r2SCAN meta-GGA run on RbNa(IO3)2 (R3, rhombohedral) finished: longitudinal sound velocity along the fastest direction = 3.68 km/s, minimum acoustic velocity v_min over all propagation directions = 1.64 km/s